Simulation summary

Ba2GaO3Br in P4/nmm (at 3 GPa) was studied in revPBE0, where its calculated band gap equals 4.29 eV.
Within r2SCAN shifted to the HSE06 gap, YBi(PO4)2 in I-4m2 is found to have a no(589 nm) of 1.85 and a c-axis refractive index at 589 nm of 1.93.
Within DD-RSH-CAM, an oxygen-site vacancy in Zn2AlO2N in Cmc2_1 (remark: further charges may be stable) is found to have a double donor level (+/2+) above Ev of 2.31 eV, a double donor level (+/2+) below Ec of 2.10 eV, a donor level (0/+) above Ev of 2.41 eV and a donor level (0/+) below Ec of 2.00 eV.
Within r2SCAN+rVV10, Ba2Pt4SnBi3 in P-4m2 is found to have a reflectivity at 450 nm of 40 %, a reflectivity at 550 nm of 50 %, a reflectivity at 633 nm of 57 % and a reflectivity at 650 nm of 57 %.
Within r2SCAN+rVV10, BiNi2InO6 in R3 is found to have an elastic shear modulus of 73 GPa and an elastic modulus of 191 GPa.
Within r²SCAN, Y2Ni3PtGa4 in P-4m2 is found to have a CIELAB lightness of 78, a CIE a* of 2, a CIELAB b* of 1 and a CIELAB chroma C* of 2.
NaCuS in Cmcm was studied in PBEsol, where its electron effective mass equals 0.09 m₀.
TlLa5Te4 in I4/m was studied in r2SCAN+rVV10, where its heat of formation equals -1.61 eV/atom.
Na2SrCeTe4 in P2/m was studied in r2SCAN shifted to the HSE06 gap+SOC, where its refractive index (589 nm, nearly ⊥ ab plane) equals 2.80, its index of refraction for b-polarized light (589 nm) equals 3.03 and its n (λ = 589 nm, E at 7° to a) equals 3.12.
Within r²SCAN, ZrTa2C2 in R-3m is found to have a density ρ of 11.73 g/cm³, an energy relative to competing phases of 18 meV atom⁻¹, an atomisation energy per atom of 8.17 eV/atom and a DOS(EF) of 0.22 per eV per atom.
Within r2SCAN with HSE06 band edges, a gallium-on-calcium antisite defect in CaGa2Se4 in Fddd (crystallographic site 8a located at 0.12, 0.12, 0.12) is found to have a donor level (0/+) above Ev of 0.86 eV, a donor level (0/+) below Ec of 2.17 eV, an acceptor level (-/0) above Ev of 1.02 eV and an acceptor level (-/0) below Ec of 2.01 eV.
InSe (0001) [P6_3/mmc] deposited on rock-salt MgO (100) was studied in r2SCAN+rVV10 with HSE06 band edges, where its valence band offset (InSe relative to MgO) equals 0.875 eV and its conduction band offset (InSe relative to MgO) equals -4.70 eV.
CaMgAg4Se8 in I-4 was studied in r2SCAN+SOC, where its heat of formation equals -0.46 eV/atom.
Within PBEsol+SOC, FeNiSe4 in C2/m is found to have a density of states N(E) averaged over approximately EF ± 0.2 eV of 0.731 states/eV per atom, a largest local spin magnetic moment μ_spin of 1.411 μ_B and a largest magnitude of the atomic orbital moment μL of 0.072 μ_B.
Within r2SCAN+SOC, Sc2Fe3Ru in P6_3/mmc is found to have an orbital contribution to the Sc magnetic moment with spins oriented along the c axis of -0.003 μ_B, a Sc orbital magnetic moment (spin quantization axis along a) of -0.001 μ_B and a Ru orbital magnetic moment (spin quantization axis along a) of 0.012 μ_B.
1L-Bi2Te2S/1L-BiTeBr was studied in HSE06 with r2SCAN's spin-orbit shift, where its calculated bandgap of BiTeBr equals 1.41 eV.
Within r²SCAN, CeFeSb2 in C2/m is found to have a saturation magnetic polarisation Js of 0.25 T.
Y16Mg3Pd4Al in R3m was studied in r²SCAN, where its Al quadrupolar coupling constant CQ (absolute value) equals 1.50 MHz and its highest pure quadrupole resonance frequency of aluminum equals 0.449 MHz.
Within r2SCAN+rVV10, CrTi2S6 in C2/m (evaluated at temperature T = 600 K) is found to have a median group speed of heat-carrying modes in the direction of best heat conduction of 3.3 km/s and a median lifetime of heat-carrying phonons along the direction of highest thermal conductivity of 7.3 ps.
Within r2SCAN+rVV10, hexagonal K3P (0001) deposited on hexagonal MoSe2 (0001) is found to have a work of separation of 0.412 J/m2, a shortest film–substrate distance of 3.33 Å and an interface dipole of -2.14 eV.
P21212 As2SO6(001) on P63/mmc MoTe2(0001) was studied in r2SCAN+rVV10 with HSE06 band edges, where its valence band offset (As2SO6 relative to MoTe2) equals -2.77 eV and its conduction band offset (As2SO6 relative to MoTe2) equals 1.74 eV.
SrZnBi2 in I4/mmm was studied in r2SCAN+rVV10, where its Zn quadrupolar coupling constant CQ (absolute value) equals 4.30 MHz and its highest pure quadrupole resonance frequency of zinc equals 1.29 MHz.
Ni8CrGe7Te8O48 in P312 was studied in r2SCAN+U, where its mean atomic volume equals 10.6 Å³/atom.
PtFe2Pd in P4/mmm was studied in mBEEF (remark: doubtful: the cell and its end members may not have kept one structure), where its excess enthalpy over a mechanical mixture of Pm-3m PtPd3 and Pm-3m PtFe3 equals -166.1 meV atom⁻¹.